When S vacancy in Cu6As4S9 (P1) (site 1a at 0.25 0.49 1.01, in the growth that favours it most) is calculated with r²SCAN with HSE06 band edges (remark: further charges may be stable), the defect formation energy at mid-gap is 1.13 eV.

We ran r²SCAN with HSE06 band edges on carbon incorporated on the oxygen sublattice (C$_{O}$) in LaNb$_7$O$_{12}$ (P2$_1$/c) (2c position, (x, y, z) = (0, 0, 0.5), growth chemical potentials minimizing the defect's E$_{form}$) (remark: further charges may be stable) and found that its defect formation energy at mid-gap is 2.04 eV.

We ran r²SCAN with HSE06 band edges on bromine incorporated on the nitrogen sublattice (Br$_{N}$) in wurtzite GaN (P6$_3$mc) (growth conditions most conducive to defect formation) (remark: further charges may be stable) and found that its defect formation energy at mid-gap is 2.99 eV.

When a tin vacancy (V$_{Sn}$) in Ga$_4$SnSb$_2$Se (I$\bar{4}$2m) (growth conditions most conducive to defect formation) is calculated with r²SCAN+rVV10 with HSE06 band edges, the defect formation energy at mid-gap is 1.86 eV.

We ran r²SCAN with HSE06 band edges on fluorine incorporated on the oxygen sublattice (F$_{O}$) in La$_2$O$_2$(O$_2$) (C2/m) (chemical potentials from equilibrium with the compound's decomposition products, position 4i, (x, y, z) = (0.15, 0, 0.86)) (remark: further charges may be stable) and found that its defect formation energy at mid-gap is 0.36 eV.

We ran r²SCAN with HSE06 band edges on antisite silicon on the nitrogen sublattice (Si$_{N}$) in beta-NaFeO2-type MgSiN$_2$ (at (0.11, 0.16, 0.42) on Wyckoff site 4a, growth optimized to form this defect) (remark: further charges may be stable) and found that its defect formation energy at mid-gap is 5.15 eV.

We ran r²SCAN with HSE06 band edges on tellurium incorporated on the antimony sublattice (Te$_{Sb}$) in half-Heusler NbFeSb (growth conditions most conducive to defect formation) and found that its defect formation energy at mid-gap is 0.43 eV.

We ran r²SCAN with HSE06 band edges on copper incorporated on the silicon sublattice (Cu$_{Si}$) in Si$_2$ON$_2$ (Cmc2$_1$) (growth conditions most conducive to defect formation) and found that its defect formation energy at mid-gap is 5.20 eV.